{"formula": "Nb₃Mo₄", "sg": "R3m, rhombohedral", "xc": "r²SCAN", "volume [Å3/atom]": 17}